According to r2SCAN+U, nickel(II) pyrovanadate [C2/m] has an elastic tensor component C44 of 63.8 GPa, an elastic tensor component C55 of 55.6 GPa, an elastic tensor component C66 of 46.0 GPa, an elastic tensor component C15 of 7.3 GPa, an elastic tensor component C25 of 15.6 GPa and an elastic tensor component C35 of -0.4 GPa.

At the r2SCAN level, Zr3AlO [Cmcm] shows a number of 4d electrons per zirconium atom in filled states of 3.0, a normalized first moment of the occupied Zr 4d projected density of states about EF of -1.92 eV, a number of 3p electrons per aluminum atom in filled states of 2.4, a normalized first moment of the occupied Al 3p projected density of states about EF of -2.19 eV, a number of 2p electrons per oxygen atom in filled states of 4.8 and a normalized first moment of the occupied O 2p projected density of states about EF of -7.08 eV.

According to HSE06, Fr4KP4 [Cm] has a largest unsigned sphere-projected magnetic moment among phosphorus sites of 0.11 μB.

At the r2SCAN+rVV10 level, chalcopyrite lithium indium disulfide [I-42d] shows a modulus of rigidity of 17 GPa and a Young's modulus (Y) of 46 GPa.

At the r2SCAN level, HfTa3Ga2 [Fmm2] shows an elastic tensor component C44 of 89.9 GPa, an elastic tensor component C55 of 147 GPa and an elastic tensor component C66 of 148 GPa.

According to SevenNet-0+D3(BJ) (machine-learned potential), HfTiGe2O8 [Cm] (remark: without LO-TO splitting) has an ω_max(Γ) of 811 1/cm.

At the r2SCAN level, TaMo3Ga2C2 [P3m1] shows an unscreened Drude plasma energy of 4.65 eV, a minimum Drude plasma frequency over polarization directions of 2.57 eV, a lowest bulk plasmon energy of 22.38 eV, a solar absorptance at zero transmittance of 43 %, a VLT (10 nm film) of 30 % and a width of the photon-energy range with hyperbolic dispersion of 0.00 eV.

At the r2SCAN level, the (104) face of Zn3Al5 [P4/mmm] (Zn3Al5 termination above Zn3Al5) shows a tensile surface stress τ averaged over in-plane directions of 2.4 N/m.

According to LDA, Pb3S2Te [P6_3mc] has a calculated band-gap energy of 1.23 eV.

According to PBEsol, Ga5NAs4 [R3m] has a min. optical phonon freq. at Γ (imag. as negative) of 43.39 1/cm.

At the r2SCAN level, BaPtWO6 [P312] shows an electron effective mass of 3.20 m0.

According to rev-vdW-DF2, HfNbIn [I4mm] has a D(E) averaged from about 0.2 eV below to about 0.2 eV above EF of 1.103 states/eV per atom and a mean Fermi velocity ⟨vF⟩ of 2.353 10⁵ m/s.

At the r2SCAN level, Sr2Pd6Ge [Fm-3m] shows an E_f of -0.63 eV atom⁻¹.

According to r2SCAN+rVV10, TiTc(110) (Pm-3m) grown on W(110) (Im-3m) has a work of interfacial separation of 7.01 J m-2, a minimum interfacial distance of 2.62 Å and a contact potential difference (CPD) of -0.380 eV.

At the HSE06 level, a zinc-on-lanthanum antisite defect in double perovskite lanthanum zinc titanate shows a transition level ε(-/+) measured from the VBM of 0.60 eV and a transition level ε(-/+) measured down from the CBM of 4.09 eV.

According to r2SCAN, CsNaMgPb [Ama2] (+1.5% uniaxial deformation along [001]) has an atomic volume of 42.2 Å³ per atom.

At the spin-polarised G0W0@r2SCAN (with r2SCAN+U's spin-orbit coupling added) level, Mg3NiO4 [R-3m] (start: r²SCAN) shows an Eg (r²SCAN+G₀W₀+SOC) of 5.39 eV, a conduction band edge spin splitting (r2SCAN+G0W0 with SOC) of 0.08 eV and a position of the lowest empty d state relative to the CBM from r²SCAN-based G₀W₀ with spin-orbit coupling of 0.18 eV.

According to r2SCAN+U, RaYCuCoO5 [P4/nmm] has a Vzz at the Ra nucleus of 14.9 ×10²¹ V/m², an EFG asymmetry parameter η at the Ra site of 0.00, a Vzz at the Y nucleus of -1.12 ×10²¹ V/m², an EFG asymmetry parameter η at the Y site of 0.00, a Vzz at the Cu nucleus of -8.04 ×10²¹ V/m² and an EFG asymmetry parameter η at the Cu site of 0.00.

At the r2SCAN + spin-orbit coupling level, holes in SrCaLaBiO6 [Pc] (remark: The holes are so heavy that they may hop rather than move in bands, which the calculation assumes) shows a Seebeck coefficient (1e+18 cm⁻³ doping, 300 K) of 748 uV/K, a Seebeck coefficient (1e+19 cm⁻³ doping, 300 K) of 550 uV/K, a Seebeck coefficient (1e+20 cm⁻³ doping, 300 K) of 354 uV/K and a Seebeck coefficient (1e+21 cm⁻³ doping, 300 K) of 169 uV/K.

According to HSE06, CsRhGe [P4/nmm] has a calculated band-gap energy of 0.00 eV.

According to r2SCAN+rVV10, the monolayer BiOI/Au(111) interface has a work per unit area to rigidly separate the interface of 0.434 J m-2, an interlayer distance of 3.159 Å, a work function Φ of the contact of 5.272 eV and a vacuum-level shift ΔE_vac upon sheet adsorption of -0.750 eV.

According to HSE06, Ca3Cu2Ni(PO4)4 [P21] has a largest unsigned sphere-projected magnetic moment among nickel sites of 1.72 μB and a largest unsigned sphere-projected magnetic moment among copper sites of 0.78 μB.

According to r2SCAN, Ba5Ga6O14 [Cmc21] (remark: signs depend on the cell's orientation) has a Pockels tensor component r42 (electronic part) of 0.08 pm/V, a Pockels tensor component r33 (electronic part) of -0.04 pm/V, a Pockels tensor component r13 (electronic part) of -0.03 pm/V, a Pockels tensor component r51 (electronic part) of -0.03 pm/V and a Pockels tensor component r23 (electronic part) of 0.08 pm/V.

According to r2SCAN+rVV10, Ga2SeS [P-3m1] (at 300 K) has a lattice thermal conductivity along the a axis within a single 100 nm grain of 13 W/m-K, a b-axis lattice thermal conductivity of a single 100 nm grain of 13 W/m-K and an intragranular κ_lat along the c axis (grain size 100 nm) of 0.68 W/m-K.